Calculated properties

Calculations on orthorhombic ZnMgCo4Zr2 (Amm2) with HSE06 yield a unit cell volume of 222.4 Å³ and a number of formula units Z of 2.

Calculations on cubic SnTiSrBaO6 (F-43m) with PBE yield a unit cell volume of 546.4 Å³, a number of atoms in the cell of 40 and a volume per atom of 13.66 Å³.